Simulation summary

Formula & Space group & Method & Result \\
\hline
SnSiGe2 & P3m1, no. 156 & DFT (PBEsol) & unit cell volume 198.4 Å³; number of formula units Z 2 \\
Sc2Se3 (scandium(III) selenide) & Immm, no. 71 & PET-OMat-S (machine-learned potential) & conventional cell volume 247.7 Å³; number of formula units Z 2; volume per atom 24.77 Å³ \\
InGaP2 & P3m1, no. 156 & DFT (PBEsol) & volume of the conventional unit cell 272.2 Å³; number of atoms in the cell 12 \\
Hf3Ag3Sn2 & P4mm & PET-OMat-S (machine-learned potential) & cell volume V 163.8 Å³; number of formula units Z 1 \\